First-principles data

* BiSiF₇ (P2₁), CB electrons: r²SCAN + spin-orbit coupling (remark: The electrons are so heavy that they may hop rather than move in bands, which the calculation assumes) highest power factor normalised by the relaxation time at 300 K 7.3 ×10¹⁰ W/(m K² s), highest power factor normalised by the relaxation time at 600 K 11 ×10¹⁰ W/(m K² s), highest power factor normalised by the relaxation time at 900 K 12 ×10¹⁰ W/(m K² s)
* SmPdSb2 (P4/nmm): r2SCAN abs. cross section per particle volume (small sphere in water, 400–700 nm) 20 μm²/μm³, abs. cross section per particle volume (small sphere in water, 700–1350 nm) 5.4 μm²/μm³
* intermetallic Sc₂Fe₃Ru (R3̄m): r2SCAN electron occupation of the 3d subshell per scandium atom 1.9, normalized first moment of the occupied Sc 3d projected density of states about E_F -1.68 eV, electron occupation of the 3d subshell per iron atom 6.7, normalized first moment of the occupied Fe 3d projected density of states about E_F -2.42 eV, electron occupation of the 4d subshell per ruthenium atom 7.5, normalized first moment of the occupied Ru 4d projected density of states about E_F -2.37 eV
* ErHoGeBr₂ (P3m1): r²SCAN+rVV10 enthalpy of formation -1.7 eV atom⁻¹